Crystal, Space group, System, Method, Remark, Result
Ga2Ni9Co, "P4/mmm, tetragonal", -, r2SCAN with spin–orbit coupling, -, net spin magnetization 0.57 T
"aluminum arsenide (110) deposited on silver indium sulfide (110), lattice match 2", -, -, r2SCAN+rVV10 with dielectric-dependent hybrid r2SCAN band edges, this method missed its lab check, barrier height for holes going from AlAs to AgInS2 0.33 eV; barrier height for electrons going from AgInS2 to AlAs 0.81 eV
InHo2, "P6_3/mmc, hexagonal", -, DFT (r2SCAN), -, nearest-neighbour Ho–In distance 3.08 Å; shortest Ho–Ho distance 3.34 Å
BiCa2SbO6, "R3, rhombohedral", at 300 K, DFT (r2SCAN), -, 50% thermal conductivity accumulation frequency 51 cm-1; 90% thermal conductivity accumulation frequency 173 cm-1
Ni3Co, "I4/mmm, tetragonal", -, DFT (r2SCAN), -, volume per atom 10.6 Å3/atom
Pb3O2I2, "Pnma, orthorhombic", -, r2SCAN+rVV10 and r2SCAN, -, Froehlich coupling parameter of the electron polaron 2.63; binding energy of the electron polaron 64 meV; polaron mass for electrons 1.4 m0; Fröhlich α (holes) 3.31; h⁺ polaron binding energy 81 meV; hole polaron effective mass 2.8 m0
Sn2HgMgAs3P, "P1, triclinic", +0.75% biaxial strain in the (001) plane, PBEsol0+SOC, -, calculated lowest direct bandgap 1.229 eV; energy difference ΔE with respect to the unstrained lattice 0.749 meV/atom; average in-plane stress (tensile positive) 0.594 GPa
Cd3S2Te, "I-4m2, tetragonal", -, DFT (r2SCAN), -, volume per atom 28.4 Å3/atom
C12H11CuIN3S2, "P-1, triclinic", -, r2SCAN+rVV10, -, nearest-neighbour C–H distance 1.08 Å; nearest-neighbour C–N distance 1.16 Å; shortest C–C distance 1.38 Å; nearest-neighbour C–S distance 1.77 Å; nearest-neighbour Cu–N distance 2.01 Å; nearest-neighbour Cu–I distance 2.62 Å
TiGeO4, P21, 4 + 4 superlattice, DFT (r2SCAN), -, average electron effective mass 3.52 m0
Pt3Ca2O8, "R-3m, rhombohedral", "Cl_O, site 6c at 0 0 0.1, in equilibrium with the phases into which the crystal would decompose", r2SCAN with HSE06 band edges, further charges may be stable, formation energy E_f of the defect with charge +1 for a Fermi level at the top of the valence band 1.20 eV; formation energy E_f of the defect with charge 0 for a Fermi level at the top of the valence band 2.28 eV; formation energy E_f of the defect with charge -1 for a Fermi level at the top of the valence band 4.05 eV
CrSrF5, "C2/c, monoclinic", -, r2SCAN+U, -, V_zz at the Sr nucleus -2.97 ×10²¹ V/m²; strontium electric field gradient (EFG) asymmetry parameter 0.83; abs(C_Q) for Sr 21.9 MHz; highest zero-field quadrupole resonance frequency of the Sr nuclei 3.44 MHz; V_zz at the Cr nucleus 6.28 ×10²¹ V/m²; chromium electric field gradient (EFG) asymmetry parameter 0.91